Task: estimate the DFT-r2SCAN result for Nb7Fe3B8 [P6/mmm, No. 191].
Answer: interband ε2 (0.5 eV) 61, interband ε2 (0.75 eV) 48, interband ε2 (1 eV) 43, interband ε2 (1.25 eV) 37, interband ε2 (1.5 eV) 33 and interband ε2 (2 eV) 22

Task: estimate the DFT-r2SCAN result for LaZnAl [Pnma, No. 62].
Answer: interband ε2 (0.5 eV) 44, interband ε2 (0.75 eV) 42, interband ε2 (1 eV) 40, interband ε2 (1.25 eV) 38, interband ε2 (1.5 eV) 30 and interband ε2 (2 eV) 26

Q: What does DFT-r2SCAN give for Ba6Au5Sb [Immm]?
A: The interband ε2 (0.5 eV) is 46, the interband ε2 (0.75 eV) is 24, the interband ε2 (1 eV) is 13, the interband ε2 (1.25 eV) is 9.5, the interband ε2 (1.5 eV) is 13 and the interband ε2 (2 eV) is 9.6.

Q: What does DFT-r2SCAN give for Y3Mg2Zn2 [C2/m, No. 12]?
A: The interband ε2 (0.5 eV) is 61, the interband ε2 (0.75 eV) is 31, the interband ε2 (1 eV) is 23, the interband ε2 (1.25 eV) is 20, the interband ε2 (1.5 eV) is 20 and the interband ε2 (2 eV) is 15.

Task: estimate the DFT-r2SCAN result for Sc3RuRh2Al3 [P-62m, No. 189].
Answer: interband ε2 (3 eV) 16 and interband ε2 (5 eV) 8.8

Task: estimate the DFT-r2SCAN result for Rh2AuAl8 [C2/m, No. 12].
Answer: interband ε2 (3 eV) 22 and interband ε2 (5 eV) 9.4

Q: What does DFT-r2SCAN give for La3Zn2Ge4 [C2/m, No. 12]?
A: The interband ε2 (3 eV) is 19 and the interband ε2 (5 eV) is 8.4.

Q: What does DFT-r2SCAN give for Ca2Ag7Zn [P-4m2, No. 115]?
A: The interband ε2 (0.5 eV) is 77, the interband ε2 (0.75 eV) is 41, the interband ε2 (1 eV) is 28, the interband ε2 (1.25 eV) is 18, the interband ε2 (1.5 eV) is 14 and the interband ε2 (2 eV) is 7.7.

Q: What does DFT-r2SCAN give for Y3Rh2In4 [P-6]?
A: The interband ε2 (3 eV) is 13 and the interband ε2 (5 eV) is 7.2.

Q: What does r2SCAN+rVV10 give for Y6ZnTe3S2 [C2/m]?
A: The interband ε2 (3 eV) is 6.3 and the interband ε2 (5 eV) is 7.3.

Task: estimate the DFT-r2SCAN result for Y2FeCo3Si4 [P-4m2].
Answer: interband ε2 (3 eV) 11 and interband ε2 (5 eV) 7.4

Task: estimate the r2SCAN+rVV10 result for AgBi2Se4 [C2/m, No. 12].
Answer: interband ε2 (3 eV) 19 and interband ε2 (5 eV) 6.9

Task: estimate the DFT-r2SCAN result for Zr6MoRh [I4/mmm, No. 139].
Answer: interband ε2 (0.5 eV) 117, interband ε2 (0.75 eV) 66, interband ε2 (1 eV) 43, interband ε2 (1.25 eV) 26, interband ε2 (1.5 eV) 25 and interband ε2 (2 eV) 26

Task: estimate the DFT-r2SCAN result for CaRhGe2 [Cmcm, No. 63].
Answer: interband ε2 (3 eV) 9.9 and interband ε2 (5 eV) 8.6

Q: What does DFT-r2SCAN give for La2Pd2SiP [P-6m2, No. 187]?
A: The interband ε2 (3 eV) is 9.5 and the interband ε2 (5 eV) is 7.7.

Q: What does DFT-r2SCAN give for Zr5SbP2 [I4/mcm, No. 140]?
A: The interband ε2 (3 eV) is 11 and the interband ε2 (5 eV) is 11.

Task: estimate the DFT-r2SCAN result for Ca4AuN2 [Cmcm].
Answer: interband ε2 (3 eV) 7.1 and interband ε2 (5 eV) 2.9

Q: What does DFT-r2SCAN give for BaAgIn2 [R3m, No. 160]?
A: The interband ε2 (3 eV) is 15 and the interband ε2 (5 eV) is 3.7.

Task: estimate the DFT-r2SCAN result for Mg6RhAu2 [P-3m1].
Answer: interband ε2 (0.5 eV) 72, interband ε2 (0.75 eV) 59, interband ε2 (1 eV) 22, interband ε2 (1.25 eV) 17, interband ε2 (1.5 eV) 18 and interband ε2 (2 eV) 18

Q: What does DFT-r2SCAN give for Ca3Pt3Al8 [C2/m]?
A: The interband ε2 (3 eV) is 12 and the interband ε2 (5 eV) is 6.2.

Task: estimate the r2SCAN+rVV10 result for Th3Bi2N2 [C2/m].
Answer: interband ε2 (0.5 eV) 6.8, interband ε2 (0.75 eV) 10, interband ε2 (1 eV) 5.8, interband ε2 (1.25 eV) 8.3, interband ε2 (1.5 eV) 8.2 and interband ε2 (2 eV) 11

Q: What does DFT-r2SCAN give for V4MoSn [P4/mmm]?
A: The interband ε2 (0.5 eV) is 54, the interband ε2 (0.75 eV) is 51, the interband ε2 (1 eV) is 43, the interband ε2 (1.25 eV) is 47, the interband ε2 (1.5 eV) is 39 and the interband ε2 (2 eV) is 32.

Task: estimate the DFT-r2SCAN result for SrZn2In5 [Immm, No. 71].
Answer: interband ε2 (0.5 eV) 76, interband ε2 (0.75 eV) 95, interband ε2 (1 eV) 82, interband ε2 (1.25 eV) 63, interband ε2 (1.5 eV) 50 and interband ε2 (2 eV) 28

Q: What does DFT-r2SCAN give for Sc4Ir2Ga [R-3m]?
A: The interband ε2 (3 eV) is 12 and the interband ε2 (5 eV) is 12.